Simulation summary

r2SCAN+rVV10 shifted to the HSE06 gap predicts that Ga4SnSb2Se in I-42m has a refractive index at 589 nm (E ⊥ c) of 4.59 and a nc(589 nm) of 4.46.
LDA predicts that CaF2-type NiSi2 has a bulk modulus B of 165 GPa.
r2SCAN predicts that Ca2AlSi2 in Immm, no. 71 has a reflectivity at 450 nm of 47 %, a reflectivity at 550 nm of 48 %, a reflectivity at 633 nm of 48 % and a reflectivity at 650 nm of 47 %.
r2SCAN+rVV10 gives La2PtSe in R-3m, no. 166 an unscreened Drude plasma frequency ħω_p of 2.45 eV, a minimum Drude plasma frequency over polarization directions of 1.62 eV, a lowest plasmon energy ħω_pl of 11.11 eV, an αs (opaque sample) of 60 %, a visible transmittance T_vis at a film thickness of 10 nm of 73 % and a width of the hyperbolic frequency range of 0.00 eV.
r2SCAN predicts that Vac_N-mediated S_N diffusion in ZrN in Fm-3m, no. 225 (rock-salt) has an E_mig for 3D diffusion of 3.88 eV and a highest saddle-point energy for solute jumps of 3.88 eV.
r2SCAN gives V2IrPd in P4/mmm, no. 123 a density of electronic states at εF of 0.72 per eV per atom.
r2SCAN shifted to the HSE06 gap predicts that ZnSO4 in Pnma has a photon energy hν at the 1 per micron onset of direct absorption of 7.64 eV, a theoretical offset of the absorption onset above the band gap of 1.41 eV, a photon energy hν at the 10 per micron onset of direct absorption of 8.24 eV, an absorption coefficient at 589 nm from direct transitions of 0.00 per μm and an ideal PCE at 0.5 μm absorber thickness (direct transitions only) of 0.0 %.
r2SCAN+rVV10 gives Sr6Te5Se in C2/m, no. 12 a vibrational free energy at 50 K of 18 meV/atom, a vibrational free energy at 100 K of 11 meV/atom, a vibrational free energy at 200 K of -18 meV/atom, a vibrational free energy at 298 K of -59 meV/atom, a vibrational free energy at 600 K of -229 meV/atom and a vibrational free energy at 1000 K of -514 meV/atom.